Calculated properties

1. Ta₂Ca₃O₈ (No. 15), at 300 K: DFT-r2SCAN cubic force at classical thermal amplitudes (% of harmonic) 15, four-phonon scattering as a percentage of all scattering of heat-carrying phonons 15, wave-like tunneling share of κ_L in percent 32
2. monoclinic ErLiO₂, at 300 K: DFT-r2SCAN cubic force at classical thermal amplitudes (% of harmonic) 17, four-phonon scattering as a percentage of all scattering of heat-carrying phonons 5, wave-like tunneling share of κ_L in percent 8
3. HgCu₂O₄ (No. 88), at 300 K: DFT-r2SCAN cubic force at classical thermal amplitudes (% of harmonic) 15, four-phonon scattering as a percentage of all scattering of heat-carrying phonons 8, wave-like tunneling share of κ_L in percent 6
4. MgP₂ (No. 33), at 300 K: DFT-r2SCAN cubic force at classical thermal amplitudes (% of harmonic) 18, four-phonon scattering as a percentage of all scattering of heat-carrying phonons 7, wave-like tunneling share of κ_L in percent 1
5. alpha-aluminum fluoride (No. 167), at 300 K: DFT-r2SCAN cubic force at classical thermal amplitudes (% of harmonic) 14, four-phonon scattering as a percentage of all scattering of heat-carrying phonons 7, wave-like tunneling share of κ_L in percent 3
6. normal spinel magnesium orthotitanate (No. 227), at 300 K: DFT-r2SCAN cubic force at classical thermal amplitudes (% of harmonic) 15, four-phonon scattering as a percentage of all scattering of heat-carrying phonons 4, wave-like tunneling share of κ_L in percent 2
7. β-OsP4 (P-1), at 300 K: DFT-r2SCAN cubic force at classical thermal amplitudes (% of harmonic) 11, four-phonon scattering as a percentage of all scattering of heat-carrying phonons 1, wave-like tunneling share of κ_L in percent 0.00
8. CoRh2O4 (Fd-3m), at 600 K: r2SCAN+U cubic force at classical thermal amplitudes (% of harmonic) 21, four-phonon scattering as a percentage of all scattering of heat-carrying phonons 11, wave-like tunneling share of κ_L in percent 2
9. GaMnBaF₇ (No. 15), at 300 K: r2SCAN+U cubic force at classical thermal amplitudes (% of harmonic) 20, four-phonon scattering as a percentage of all scattering of heat-carrying phonons 25, wave-like tunneling share of κ_L in percent 59
10. Mo₃WTe₂S₆ (No. 187), at 600 K: r2SCAN+rVV10 cubic force at classical thermal amplitudes (% of harmonic) 17, four-phonon scattering as a percentage of all scattering of heat-carrying phonons 8, wave-like tunneling share of κ_L in percent 0.00
11. Ca3Sn2S7 (P63), at 300 K: r2SCAN+rVV10 cubic force at classical thermal amplitudes (% of harmonic) 19, four-phonon scattering as a percentage of all scattering of heat-carrying phonons 6, wave-like tunneling share of κ_L in percent 10
12. Gd₅La₃O₁₂ (No. 24), at 300 K: DFT-r2SCAN cubic force at classical thermal amplitudes (% of harmonic) 15, four-phonon scattering as a percentage of all scattering of heat-carrying phonons 3, wave-like tunneling share of κ_L in percent 10